Simulation summary

formula, symmetry, method, ρ × λ (worst axis) [×10⁻¹⁶ Ω m²]
tetragonal Pd9NiV2, "P4/mmm, #123", r2SCAN, 21.4